Computed values

When electrons in the conduction band of Ca3Ge2P4 in P21/c, #14 is calculated with r²SCAN+SOC (remark: The undoped crystal's own electrons and holes change the coefficient by 10 μV/K or more up to 10¹⁸ per cm³ at 900 K, and the second set's often at heavier doping and lower temperature too. Those values hang on the gap, and on giving electrons and holes the same relaxation time. r2SCAN usually makes a gap too narrow. HSE06 gives these bands a gap of 1.37 eV), the Seebeck coefficient at 900 K (doping 1e+18 per cm³) is -614 μV/K, the Seebeck coefficient at 900 K (doping 1e+19 per cm³) is -470 μV/K, the Seebeck coefficient at 900 K (doping 1e+20 per cm³) is -275 μV/K and the Seebeck coefficient at 900 K (doping 1e+21 per cm³) is -94 μV/K.